DFT results

Within r²SCAN, cubic Ni2LiSi (Fm-3m) is found to have a volume of the unit cell (16 atoms) of 165.2 Å³ and a volume per atom of 10.32 Å³. orthorhombic AgNi4Co2Fe (Pmm2) was studied in GGA-PBEsol, where its volume of the unit cell (8 atoms) equals 89.98 Å³ and its volume per atom equals 11.25 Å³. trigonal Ni3PtGeSi (P3m1) was studied in TPSS, where its volume of the conventional unit cell equals 149.5 Å³ and its number of formula units Z equals 2. monoclinic InAl5P2Bi4 (Cm) was studied in GGA-PBEsol, where its conventional cell volume equals 683.5 Å³, its number of atoms in the cell equals 24 and its volume per atom equals 28.48 Å³. tetragonal SnTi2SrS6 (P4/mmm) was studied in vdW-DF, where its unit cell volume equals 225.9 Å³, its number of formula units Z equals 1 and its volume per atom equals 22.59 Å³. Hg2WMoN4 (P-6m2) was studied in r²SCAN, where its cell volume V equals 104.3 Å³ and its number of formula units Z equals 1. alpha-CF4 was studied in PET-OMAD-S+D3(BJ) (machine-learned potential), where its unit-cell volume equals 296.8 Å³ and its number of atoms in the cell equals 20. Ta3MoSi4 (Pm) was studied in GGA-PBE, where its cell volume V equals 121.6 Å³, its number of atoms in the cell equals 8 and its volume per atom equals 15.21 Å³.